Computed values

We ran HSE06 hybrid DFT on Zn2SnPbSb4 (zinc tin lead antimonide) [I-4, No. 82] and found that its unit cell volume (16 atoms) is 518.4 Å³.
When AgSe2O5 [C2/c, No. 15] is calculated with PBE+D3, the volume of the unit cell (Z = 4) is 501.4 Å³.
We ran r2SCAN meta-GGA on CaIrRuSi2 (calcium iridium ruthenium silicide) [I-4m2, No. 119] and found that its unit cell volume is 167.8 Å³ and its number of formula units Z is 2.
When calcium pyroantimonate (Ca2Sb2O7) [C2/m, No. 12] is calculated with DFT (PBEsol), the cell volume is 354.0 Å³ and the number of formula units Z is 2.
When In6PSb5 [C2/m, No. 12] is calculated with MACE-MPA-0 (machine-learned potential), the cell volume V is 657.0 Å³, the number of atoms in the cell is 24 and the volume per atom is 27.38 Å³.
We ran r²SCAN+SOC on Nb4Pt [R-3m] and found that its volume of the unit cell (hexagonal axes) is 259.9 Å³, its number of atoms in the cell is 15 and its volume per atom is 17.32 Å³.
When ZrRhGa [P-62m] is calculated with vdW-DF-cx, the conventional cell volume is 149.4 Å³, the number of formula units Z is 3 and the volume per atom is 16.60 Å³.
When Bi2NiMnO6 [P21/c] is calculated with r2SCAN meta-GGA, the volume of the unit cell (Z = 2) is 230.0 Å³.